Calculated properties

When the ordered Sr0.5Ca0.5O2(111) surface [C2] is calculated with DFT-r2SCAN, the surface energy is 0.7 J/m². We ran DFT-r2SCAN on Ta2GeC [P63/mmc] and found that its absorption of a small sphere in water (400 to 700 nm) is 13 μm²/μm³ and its absorption of a small sphere in water (700 to 1350 nm) is 4.5 μm²/μm³. We ran r2SCAN+rVV10 on Fm-3m NaCl(100) on P21/c NdS2(100) and found that its work of separation is 0.742 J/m², its shortest distance across is 2.68 Å and its interface dipole is -1.67 eV. When the Ca3MgSn2O8(001) surface [C2/c] is calculated with DFT-r2SCAN, the surface ionization energy is 4.7 eV. When BeGa2I4 [Cm] is calculated with r2SCAN+rVV10, the mean electron mass is 0.68 electron masses. When Sr2Ga7Sn [P-4m2] is calculated with DFT-r2SCAN, the reflectance (450 nm) is 64 %, the reflectance (550 nm) is 58 %, the reflectance (633 nm) is 59 % and the reflectance (650 nm) is 59 %. When La2Pt6SiB [I4mm] is calculated with DFT-r2SCAN, the field gradient Vzz (La) is 1.71 ×10²¹ V/m², the quadrupole coupling size (La) is 8.54 MHz, the field gradient Vzz (Si) is -1.06 ×10²¹ V/m² and the field gradient's asymmetry (Si) is 0.00. We ran vdW-DF-cx on Ba7LaRh3 [Cm] and found that its net moment is 0.0 μB per atom. We ran DFT-r2SCAN on ZnNi2Se3 [P-3m1] and found that its mean Bader charge (Zn) is 0.54 e, its mean Bader charge (Ni) is 0.33 e and its mean Bader charge (Se) is -0.40 e. When Y5PtAg4 [P4/mmm] is calculated with DFT-r2SCAN, the states at Fermi level with spin-orbit coupling is 0.60 per eV per atom. We ran CHGNet 0.3.0 (machine-learned potential) on magnetite (Fe3O4) (pressure: 15 GPa) and found that its lowest optical phonon at the zone centre (negative if imaginary) is -917.9 cm⁻¹. We ran DFT-r2SCAN on TaW [Cmmm] and found that its shear modulus is 77.2 GPa, its Young's modulus is 210 GPa, its Poisson ratio is 0.36, its density is 18 g/cm³, its hydrostatic bulk modulus is 256 GPa and its universal anisotropy index is 0.19. When K3Tl2PaSe6 [C2/m] is calculated with r2SCAN+rVV10, the permittivity at 633 nm (ε1) is 6.0 and the permittivity at 633 nm (ε2) is 4.5. We ran DFT-r2SCAN on AgCdAlTe3 [Cm] and found that its lattice thermal conductivity in its best direction at 300 K by the Boltzmann equation in r2SCAN is 2.25 W/(m K). When Y6InSi2 [Immm] is calculated with DFT-r2SCAN, the Curie Weiss temperature is 15 K. When NaSrSnSe [F-43m] is calculated with DFT-r2SCAN, the energy of formation is -1.1 eV per atom.